Q: What does r²SCAN give for CoPt2Cu (P4/mmm)?
A: The lowest optical phonon at the zone centre (negative if imaginary) is 82.15 cm⁻¹.

Task: estimate the r²SCAN result for AgSiF6 (P-1).
Answer: electron density of states mass 15 m_e, effective density of conduction states at 300 K 1.5e+21 per cm³, distance to the conduction bottom of the other spin 4.85 eV, hole mass 6.0 m_e, hole density of states mass 3.5 m_e and effective density of valence states at 300 K 1.7e+20 per cm³

Task: estimate the r²SCAN result for Sc4RhCu2Zn (R-3m).
Answer: colour CIELAB (L*) 71, colour CIELAB (a*) 2, colour CIELAB (b*) 7 and colour CIELAB (C*) 7

Q: What does HSE give for VP4O12 (Pbcn)?
A: The theoretical band gap is 2.94 eV.